HISS+SOC predicts that K2NaTa3O9 (potassium sodium tantalum oxide) (P-3m1) has a theoretical smallest direct gap of 4.641 eV. r2SCAN+D4 predicts that C2Cl3N (P2_1/c) (at 1.5 GPa) has a theoretical smallest direct gap of 4.688 eV.